Computed values

formula, symmetry, case, theory, result
Mo3PdSe8, "R-3, no. 148", -, v2-sregTM, "near-Fermi-level density of states (DOS, window half-width ≈ 0.4 eV) 0.402 states/eV per atom; spin polarization P close to the Fermi level -33.73 %; maximum atom-resolved spin moment 1.521 Bohr magnetons"
InN2Sc3, "P63/mmc, no. 194", -, r2SCAN meta-GGA, plasma frequency 4.11 eV; square root of the mean-square Fermi velocity 5.34 ×10⁵ m/s; ρλ 16.6 ×10⁻¹⁶ Ω m²; smallest intraband plasma frequency 1.09 eV; Drude plasma energy (maximum over directions) 4.98 eV; resistivity–mean free path product along the best axis 11.4 ×10⁻¹⁶ Ω m²
Cu5Be5Zn2, P4mm, -, r2SCAN meta-GGA, density ρ 6.66 g/cm³; energy relative to the most stable decomposition products 46 meV atom⁻¹; atomisation energy per atom 3.53 eV per atom; electronic density of states at the Fermi level N(E_F) 0.22 per eV per atom
AgAl2Au4Zn, "R-3m, no. 166", -, r2SCAN meta-GGA, "real part ε_1 of the complex permittivity for 633 nm light -14; optical dielectric constant (imaginary part, 633 nm) 20"
C2Fe2Nb, "P-3m1, no. 164", (11-1)-oriented surface, r2SCAN meta-GGA, vacuum work function 3.64 eV
CaHfN2, P4/nmm, -, HSE06 hybrid DFT, enthalpy of formation -1.53 eV per atom
Bi4S7Sn, "P21/m, no. 11", -, r²SCAN+rVV10, enthalpy of formation -0.44 eV per atom
Hf2Ge, I4/mcm, -, HSE12s+SOC, "near-Fermi-level density of states (DOS, window half-width ≈ 0.2 eV) 0.364 states/eV per atom"